Tl3Mn2VSe6 [C2/m] by r²SCAN -> plasma frequency ωp 1.94 eV, rms Fermi velocity ⟨v_F²⟩^(1/2) 3.07 ×10⁵ m/s, ρ0 × λ 44.5 ×10⁻¹⁶ Ω m², minimum plasma frequency 1.80 eV, largest principal plasma frequency 2.13 eV, resistivity–mean free path product along the best axis 38.3 ×10⁻¹⁶ Ω m²
MoSi2-type Au2Al [I4/mmm] by r²SCAN -> plasma frequency ωp 7.64 eV, rms Fermi velocity ⟨v_F²⟩^(1/2) 12.9 ×10⁵ m/s, ρ0 × λ 11.1 ×10⁻¹⁶ Ω m², minimum plasma frequency 6.57 eV, largest principal plasma frequency 8.11 eV, resistivity–mean free path product along the best axis 10.0 ×10⁻¹⁶ Ω m²
trigonal intermetallic CaAu2ZnAl2 [P-3m1] by r²SCAN -> plasma frequency ωp 6.27 eV, rms Fermi velocity ⟨v_F²⟩^(1/2) 10.3 ×10⁵ m/s, ρ0 × λ 13.6 ×10⁻¹⁶ Ω m², minimum plasma frequency 2.99 eV, largest principal plasma frequency 7.38 eV, resistivity–mean free path product along the best axis 10.2 ×10⁻¹⁶ Ω m²
tetragonal intermetallic CaY3Pt4 [I4/mmm] by r²SCAN -> plasma frequency ωp 6.25 eV, rms Fermi velocity ⟨v_F²⟩^(1/2) 8.28 ×10⁵ m/s, ρ0 × λ 10.8 ×10⁻¹⁶ Ω m², minimum plasma frequency 6.18 eV, largest principal plasma frequency 6.29 eV, resistivity–mean free path product along the best axis 10.6 ×10⁻¹⁶ Ω m²